| crystal | space group | functional | result |
|---|---|---|---|
| WTe3O9 | #1 | r²SCAN+rVV10 | crystal density 6.48 g cm⁻³; cohesive energy 4.62 eV atom⁻¹ |
| Na2RbBO3 | #59 | r2SCAN | average self-force constant of Rb 46 N/m; average self-force constant of Na 69 N/m; average self-force constant of B 595 N/m; average self-force constant of O 270 N/m |